compound & space group & method & unscreened plasma frequency [eV] & Fermi-surface rms average of v_F [×10⁵ m/s] & ρ_0λ product [×10⁻¹⁶ Ω m²] & smallest principal plasma frequency [eV] & ħω_p (max) [eV] & ρλ product along the best axis [×10⁻¹⁶ Ω m²] \\
\hline
CaAgO2 & C2/m & r2SCAN & 0.33 & 1.86 & 916 & 0.22 & 0.41 & 644 \\
Hf2IrPd & Cmcm & r2SCAN & 3.75 & 4.28 & 16.7 & 2.19 & 4.99 & 9.90 \\
calcium monosilicide & Pnma & r2SCAN & 2.20 & 3.55 & 41.8 & 1.63 & 2.65 & 27.9 \\
Sc5MgRu4 & P4/mmm & r2SCAN & 5.08 & 5.58 & 11.4 & 5.01 & 5.21 & 11.2 \\